DFT results

At the r2SCAN+SOC level, Ge1 Lu1 [Cmcm] shows a unit-cell volume (Z = 4) of 167.1 Å³.

At the r2SCAN meta-GGA level, MgCdPtO4 [Imma] shows a unit-cell volume (28 atoms) of 340.5 Å³ and a volume per atom of 12.16 Å³.

According to r2SCAN meta-GGA, Ge4 Li3 Mn4 Ni4 [I-42m] has a unit-cell volume of 381.3 Å³ and a number of formula units Z of 2.

According to r2SCAN meta-GGA, Ge11C [Cm] has a unit-cell volume of 499.8 Å³ and a number of atoms in the cell of 24.

According to r2SCAN+D3(BJ)+SOC, Ba1 Rh2 Sn1 [P63/mmc] has a unit-cell volume (8 atoms) of 198.5 Å³ and a volume per atom of 24.81 Å³.

At the HSEsol level, Be8 Mg7 P32 Ru1 Si16 [P1] shows a unit-cell volume (64 atoms) of 1165 Å³.

According to DFT (PBEsol), Hf1 O6 Pb2 Sr1 [F-43m] has a unit-cell volume of 578.1 Å³ and a number of formula units Z of 4.

At the r2SCAN meta-GGA level, orthorhombic BaZn2As2 shows a unit-cell volume of 463.2 Å³ and a number of atoms in the cell of 20.